Simulation summary

C10H10FeN12O2 (P21/c)
functional: r²SCAN+rVV10 shifted to the HSE06 gap
computed onset above band gap: 0.15 eV
onset of direct absorption at 10 per μm: 3.01 eV
direct absorption at 589 nm: 0.00 per μm
efficiency of an ideal solar cell 0.5 μm thick by direct absorption: 7.2 %

CeTl$_9$Te$_6$ (I4/m)
functional: r²SCAN+rVV10
elastic constant (C11): 52.9 GPa
elastic constant (C12): 20.8 GPa
elastic constant (C13): 20.2 GPa
elastic constant (C33): 46.9 GPa
elastic constant (C44): 15.9 GPa
elastic constant (C66): 15.3 GPa

PbBrI (Pnma), (010) surface, 11.2 Å film
functional: rMS-RPBEl
computed band gap: 2.87 eV

Be$_2$MgH$_6$(111) slab (C2/c)
functional: r2SCAN meta-GGA
surface energy: 0.39 J/m2